Q: What does r2SCAN meta-GGA give for rhombohedral Cr$_3$GeNa$_3$Se$_8$ (space group R$\bar{3}$m)?
A: The highest spin moment in any atom-centred sphere is 2.88 Bohr magnetons.